First-principles data

At the r²SCAN+D4 level, tetragonal H6SSi2 (P4_2nm) shows a ρ_calc of 1.12 g/cm³ and an E_hull (compound itself excluded from the hull) of 13 meV atom⁻¹.

At the r²SCAN+rVV10 level, tetragonal Ba2Cd (P4/mmm) shows a ρ_calc of 4.49 g/cm³, a cohesive energy per atom of 2.10 eV/atom and a density of states at the Fermi energy of 0.925 per eV per atom.

At the r²SCAN+rVV10 level, rhombohedral Br4KNa2Tl (R-3m) shows a ρ_calc of 4.17 g/cm³, an E_hull (compound itself excluded from the hull) of 21 meV atom⁻¹ and a cohesive energy per atom of 3.05 eV/atom.

At the r2SCAN meta-GGA level, hexagonal Rh5Sr (P6/mmm) (no spin) shows a ρ_calc of 9.61 g/cm³, a cohesive energy per atom of 4.88 eV/atom and a density of states at the Fermi energy of 1.28 per eV per atom.

At the r2SCAN meta-GGA level, orthorhombic Ge6PtY2 (Amm2) shows a ρ_calc of 7.41 g/cm³, an E_hull (compound itself excluded from the hull) of 94 meV atom⁻¹, a cohesive energy per atom of 4.70 eV/atom and a density of states at the Fermi energy of 0.23 per eV per atom.

At the r2SCAN meta-GGA level, orthorhombic AlIrSc (Pnma) shows a ρ_calc of 8.58 g/cm³, a cohesive energy per atom of 5.95 eV/atom and a density of states at the Fermi energy of 0.54 per eV per atom.

According to r²SCAN+rVV10, O3-NiO2 has a ρ_calc of 5.17 g/cm³ and a cohesive energy per atom of 4.46 eV/atom.

According to r²SCAN+rVV10, monoclinic Cl2Cr (C2/m) has a ρ_calc of 3.03 g/cm³, an E_hull (compound itself excluded from the hull) of -31 meV atom⁻¹ and a cohesive energy per atom of 3.57 eV/atom. When Cl2Cr (Pnnm) is measured, the density is 2878 kg/m³, or 2.878 g/cm³ (298 K) and the cohesive energy is 3.58 eV per atom (heats of formation).

According to r2SCAN meta-GGA, Heusler Au2InLu has a ρ_calc of 14.05 g/cm³, an E_hull (compound itself excluded from the hull) of 10 meV atom⁻¹, a cohesive energy per atom of 4.12 eV/atom and a density of states at the Fermi energy of 0.39 per eV per atom.

According to r2SCAN meta-GGA, hexagonal F3Np (P6_3/mmc) has a ρ_calc of 9.12 g/cm³, an E_hull (compound itself excluded from the hull) of 72 meV atom⁻¹ and a cohesive energy per atom of 5.90 eV/atom. In experiments on F3Np (hexagonal, P-3c1), the density is 9.12 g/cm³.

At the r2SCAN meta-GGA level, cubic Co2GeHf (Fm-3m) shows a ρ_calc of 11.36 g/cm³, a cohesive energy per atom of 5.36 eV/atom and a density of states at the Fermi energy of 0.17 per eV per atom.

According to r²SCAN+rVV10, orthorhombic Cl3CsRa (Pnma) has a ρ_calc of 4.23 g/cm³, an E_hull (compound itself excluded from the hull) of 41 meV atom⁻¹ and a cohesive energy per atom of 3.95 eV/atom.

According to r²SCAN+rVV10, BaZnOS (Cmcm) has a ρ_calc of 5.42 g/cm³, an E_hull (compound itself excluded from the hull) of -39 meV atom⁻¹ and a cohesive energy per atom of 4.55 eV/atom.

At the r2SCAN meta-GGA level, trigonal In8NbS (P-3m1) shows a ρ_calc of 6.99 g/cm³, a cohesive energy per atom of 3.04 eV/atom and a density of states at the Fermi energy of 0.47 per eV per atom.

At the r²SCAN+rVV10 level, Cs4CrP2I2 (P2/m) shows a ρ_calc of 4.00 g/cm³, an E_hull (compound itself excluded from the hull) of 109 meV atom⁻¹ and a cohesive energy per atom of 2.86 eV/atom.

According to r²SCAN+rVV10, SrEuBr2F2 (P4mm) has a ρ_calc of 5.70 g/cm³, an E_hull (compound itself excluded from the hull) of 0 meV atom⁻¹ and a cohesive energy per atom of 4.89 eV/atom.